Simulation summary

Cd4SnSe5 [I4/mmm], -1% uniaxial strain along [110]
functional: HISS
volume: 23.4 Å³ per atom

NaZnSb [P4/nmm]
functional: r2SCAN
mean Bader basin volume (Na): 10.4 Å³
mean Bader basin volume (Zn): 17.1 Å³
mean Bader basin volume (Sb): 45.1 Å³